DFT results

Calculations on FePt7Si2 in I4/mmm with MACE-MPA-0 (machine-learned potential) yield a volume of the conventional unit cell of 307.7 Å³ and a number of formula units Z of 2.

With DFT (r2SCAN), we obtain for Rh2BeAl in P4/mmm a volume of the conventional unit cell of 47.52 Å³, a number of atoms in the cell of 4 and a volume per atom of 11.88 Å³.

Calculations on alpha-BaZn2As2 with r2SCAN+rVV10 yield a volume of the conventional unit cell of 455.8 Å³ and a number of atoms in the cell of 20.

Calculations on FeIr3 in Pm-3m with DFT (r2SCAN) yield a volume of the conventional unit cell of 55.12 Å³ and a number of formula units Z of 1.

Calculations on Ba2AsI in R-3m with DFT (r2SCAN) yield a volume of the conventional unit cell (hexagonal axes, Z = 3) of 507.0 Å³.

Calculations on NaAlP2Se6 in C2 with r2SCAN+D3(BJ) yield a volume of the conventional unit cell (20 atoms) of 482.7 Å³.

Calculations on Na2CdSnSe4 in I-4 with DFT-PBEsol yield a volume of the conventional unit cell (16 atoms) of 480.2 Å³.

Calculations on wurtzite GaSb in P63mc with DFT (LDA) yield a volume of the conventional unit cell of 111.0 Å³ and a number of atoms in the cell of 4.

Calculations on InAl4P4N in Imm2 with SevenNet-l3i5 (machine-learned potential) yield a volume of the conventional unit cell (Z = 2) of 387.9 Å³.

Calculations on AuLiCuPSe4 in I-4 with DFT (r2SCAN) yield a volume of the conventional unit cell of 355.9 Å³ and a number of atoms in the cell of 16.

Calculations on PbSe in Immm with rev-vdW-DF2 yield a volume of the conventional unit cell of 117.6 Å³ and a number of atoms in the cell of 4.

Calculations on Hf5MoSi4 in P4/m with DFT (r2SCAN) yield a volume of the conventional unit cell (10 atoms) of 172.0 Å³ and a volume per atom of 17.20 Å³.